Simulation summary

Within r²SCAN+D3, NaSb4F13 (space group P1) is found to have a net magnetization of 0.00 μB per atom. Zr5FeAl4 (space group Cm) was studied in r²SCAN, where its net magnetization equals 0.00 μB per atom. TaReO6 (space group R3) was studied in r²SCAN, where its net magnetization equals 0.00 μB per atom. Within PBE, Y2Hf5O13 (space group P-1) is found to have a net magnetization of 0.00 μB per atom. Co2CrSi (space group Fm-3m) was studied in PBE, where its net magnetization equals 1.00 μB per atom. YAg2Si2 (space group I4/mmm) was studied in r²SCAN, where its net magnetization equals 0.00 μB per atom. Within r²SCAN, Eu2O2S (space group P-3m1) is found to have a net magnetization of 2.40 μB per atom. Within r²SCAN, EuRe2 (space group P63/mmc) is found to have a net magnetization of 2.26 μB per atom. Within PBEsol, KNi2Se2 (space group I4/mmm) is found to have a net magnetization of 0.00 μB per atom. Within HSEsol, Sr2ZnO2Cl2 (space group I4/mmm) is found to have a net magnetization of 0.00 μB per atom. Rb2PaF6 (space group P-31m) was studied in r²SCAN (remark: the magnetic order is undecided), where its net magnetization equals 0.11 μB per atom. Within r²SCAN, CsAuF6 (space group F-43m) is found to have a net magnetization of 0.00 μB per atom. Mn3Se4 (space group Cmmm) was studied in r²SCAN, where its net magnetization equals 1.86 μB per atom. Within r²SCAN, ScTiSe2 (space group P-3m1) is found to have a net magnetization of 0.00 μB per atom. CaMnTc2O6 (space group Pc) was studied in r²SCAN+U, where its net magnetization equals 0.00 μB per atom. NaSr3TaO6 (space group R-3c) was studied in r²SCAN, where its net magnetization equals 0.00 μB per atom. half-Heusler ThRhSb was studied in r²SCAN, where its net magnetization equals 0.00 μB per atom. Be2(H2PO2)3(OH) (space group P1) was studied in PBE, where its net magnetization equals 0.00 μB per atom. Within PBE, Ba3BiI3 (space group Pm-3m) is found to have a net magnetization of 0.00 μB per atom. AgIrTe2 (space group Fd-3m) was studied in r²SCAN, where its net magnetization equals 0.00 μB per atom. defect chalcopyrite CdGa2Se4 (space group I-4) was studied in PBE, where its net magnetization equals 0.00 μB per atom. Within HSE06, NaCdI3 (space group Fmmm) is found to have a net magnetization of 0.00 μB per atom. Within r²SCAN+U, K2MgFeF6 (space group Immm) (remark: the magnetic order is undecided) is found to have a net magnetization of 0.00 μB per atom. Na2SiO3 (space group Cc) was studied in r²SCAN+rVV10, where its net magnetization equals 0.00 μB per atom. Lu3YO6 (space group P21/m) was studied in r²SCAN+rVV10, where its net magnetization equals 0.00 μB per atom. Within r²SCAN+rVV10, Cs2Bi4S7 (space group C2/m) is found to have a net magnetization of 0.00 μB per atom. HgI2 (space group I-43m) was studied in r²SCAN, where its net magnetization equals 0.00 μB per atom. Tl2Cu2SiTe4 (space group Ibam) was studied in r²SCAN+rVV10, where its net magnetization equals 0.00 μB per atom. Within r²SCAN+rVV10, Cd2P6O17 (space group P21/c) is found to have a net magnetization of 0.00 μB per atom. Within r²SCAN, LuRuGa3 (space group Pm-3m) is found to have a net magnetization of 0.00 μB per atom. AlB2-type U2Ti was studied in r²SCAN, where its net magnetization equals 0.00 μB per atom. Within r²SCANh, chalcopyrite ZnGeP2 (space group I-42d) is found to have a net magnetization of 0.00 μB per atom.